DFT results

Crystal & Space group & Theory & ν of the strongest IR band [cm^-1] & Maximum IR mode intensity [km/mol] & Total intensity of the IR-active modes [km/mol] & Highest infrared-active longitudinal optical mode frequency [cm^-1] \\
\hline
BeNa₂B₂O₅ & C2/c & DFT (r2SCAN) & 1187 & 1879 & 6696 & 1517 \\
InLaBa₂Se₅ & Cmc2₁ & r2SCAN+rVV10 and r2SCAN & 141 & 361 & 1905 & 244 \\